Calculated properties

Compound	Space group	Method	Remark	Result
Bi4 Pd3	C2/m	r2SCAN meta-GGA	-	elastic stiffness constant C46 3.9 GPa
nickel thiophosphate (NiPS3)	C2/m	revTPSS	it relaxed far from the starting structure; in its own antiferromagnetic order	net magnetic moment μ 0.00 μB per atom